crystal	space group	functional	remark	magnetic moment [μB/formula unit]
UAg₂Si₂	I4/mmm, tetragonal	r2SCAN meta-GGA	another spin order may be lower	2.84
TiTaCr	P4₁22, tetragonal	r2SCAN meta-GGA	-	0.00
Sc₃Zr₂P₄	C2/m, monoclinic	r2SCAN+rVV10	-	0.00
Fe₂Co₂PdPtMnNi	R3m, rhombohedral	r2SCAN+rVV10	another spin order may be lower	14.96